According to r2SCAN+rVV10, MgSb₂SiTe₆ in P3 has a calculated band gap of 0.00 eV.

At the LDA level, TaPt2Ag in P4/mmm shows a calculated band gap of 0.00 eV.

At the r²SCAN level, Ag₂InGaS₄ in I-42m shows a lattice parameter a of 5.499 Å, a unit cell dimension c of 12.13 Å, a density of 4.784 g/cm³ and an average nearest-neighbour interatomic distance of 2.383 Å.

At the r2SCAN+rVV10 shifted to the HSE06 gap level, NaBiH₂F₈ in P-1 shows a direct absorption edge (α = 1 μm⁻¹) of 5.17 eV, a calculated absorption onset relative to the band gap of 0.05 eV, a direct absorption edge (α = 10 μm⁻¹) of 5.59 eV, a direct-transition absorption coefficient α(589 nm) of 0.00 per μm and an ideal solar conversion efficiency of a 0.5 micron thick PV cell without phonon-assisted absorption of 0.0 %.

According to r²SCAN, PdCu3Al2 in C2/m has a partial DOS of Pd 4d states at EF per eV and Pd atom of 0.18, a partial DOS of Cu 3d states at EF per eV and Cu atom of 0.10 and a partial DOS of Al 3p states at EF per eV and Al atom of 0.34.

According to r2SCAN+rVV10, Ag₃SbO₃ in P-3 has an average volume per atom of 14.8 Å3/atom.

According to r2SCAN+rVV10, amorphous Si77Al23 oxide (remark: a learned potential made the glass) has a density of 2.350 g/cm³, an E-modulus of 74.152 GPa, an average cation coordination number of 4.010, a mean bond length of 1.648 Å and a ΔE_form of -2.984 eV atom⁻¹.

According to r²SCAN, Y₃MgPd₂ in P4/mmm has a σ_abs/V for a small spherical nanoparticle in water at λ = 400–700 nm of 32 μm²/μm³ and a σ_abs/V for a small spherical nanoparticle in water at λ = 700–1350 nm of 7.2 μm²/μm³.

At the r2SCAN+rVV10 with HSE06 band edges level, a film of PtP₂(100) on hexagonal CuAlO₂(10-10) shows a valence band discontinuity ΔEv (positive if higher in the film) of 1.62 eV and a conduction band discontinuity ΔEc (positive if higher in the film) of -0.12 eV.

According to r2SCAN+rVV10, a film of ZrNi₃(10-11) on Al(111) has a W_sep of 4.65 J/m^2, a closest atomic contact across the interface of 2.32 Å and a ΔΦ (film relative to the substrate) of 0.569 eV.

At the r2SCAN+rVV10 shifted to the HSE06 gap level, C₉H₇Br₂NO₂ in Cc shows a long-wavelength refractive index of 1.80, a high-frequency dielectric constant of 3.25, an index of refraction at 589 nm of 1.85, an optical anisotropy Δn in the long-wavelength limit of 0.269, a birefringence (λ = 589 nm) of 0.299 and an Abbe number of 25.

At the r²SCAN level, a neutral Si vacancy defect in Ca₃Ir₄Si₄ in I-43m (Si-rich) shows an E_form of 3.57 eV.

According to r2SCAN+rVV10, P-3m1 La2O3(0001) on P63/mmc WSe2(0001), fit 2 has a W_sep of 0.343 J/m^2, a closest atomic contact across the interface of 3.13 Å and an interface dipole barrier of -0.00261 eV.

At the PET-OMat-S (machine-learned potential) level, Ta3Ni in Pm-3n (on the lattice of Ta3Ru) shows a Voigt–Reuss–Hill shear modulus of 66.91 GPa, a Young's modulus (Voigt–Reuss–Hill average) of 175.8 GPa, a c11 of 286.9 GPa, a c12 of 92.92 GPa, a c44 of 51.98 GPa and a Hill-averaged Poisson ratio of 0.314.

At the r²SCAN level, LaMg₃In₂ in Immm shows a formation enthalpy of -0.34 eV atom⁻¹.

At the optB86b-vdW level, VTa₄NbC₆ in P3m1 shows a density of states N(E) averaged over approximately EF ± 0.4 eV of 0.375 states/eV per atom.

At the r2SCAN+rVV10 level, I41/amd Sn(101) on Cmcm CrB(010), fit 3 shows a W_sep of 3.07 J/m^2, a closest atomic contact across the interface of 2.59 Å and a ΔΦ (film relative to the substrate) of 0.201 eV.

At the r²SCAN level, Sc₂Cu in Cmcm shows a plasma frequency ωp of 3.37 eV, a vF,rms of 2.99 ×10⁵ m/s, a ρ0λ product of 13.7 ×10⁻¹⁶ Ω m², a minimum plasma frequency of 2.65 eV, a maximum plasma frequency of 3.86 eV and a product of bulk resistivity and mean free path (ρ0λ) along the optimal axis of 11.9 ×10⁻¹⁶ Ω m².

At the r²SCAN level, SrFeGe2 in P21/m shows a ⟨q_Bader⟩(Sr) of 1.37 e, a ⟨q_Bader⟩(Fe) of 0.11 e and a ⟨q_Bader⟩(Ge) of -0.74 e.

At the r²SCAN level, Ta₂V₃Si in R-3m shows a shear modulus of elasticity of 86.1 GPa, an E-modulus of 227 GPa, a ν of 0.32, a density of 10.3 g/cm³, a hydrostatic bulk modulus of 204 GPa and a universal elastic anisotropy index of 0.39.

According to r2SCAN+rVV10, BaBi4O6Br2 in I4/mmm has a CIE L* of 53, a CIELAB a* of -2, a CIELAB yellow-blue coordinate b* of -1 and a CIELAB chroma of 2.

According to r²SCAN, Ca₅Pd₂Ag₂ in Cmce has a spectral width of the indefinite-permittivity range of 0.00 eV and an interband ε2 averaged over 800–2500 nm of 35.

At the r²SCAN level, MgBe7S5Se3 in P3m1 shows an average volume per atom of 16.4 Å3/atom.

According to r2SCAN+U, K₅U₂Cl₁₂ in C2/m has a K 3p electron count per atom (filled states) of 6.0, a K 3p-band center vs. EF (occupied states) of -13.97 eV, a U 6d electron count per atom (filled states) of 1.9, a U 5f electron count per atom (filled states) of 2.9, a U 5f-band center vs. EF (occupied states) of -1.12 eV and a Cl 3p electron count per atom (filled states) of 5.5.